the single-layer tool (HSE06, on r²SCAN+D4's structure) gives triclinic WNCl₃ (P1̄, no. 2) a band gap of a free layer in HSE06 of 2.94 eV.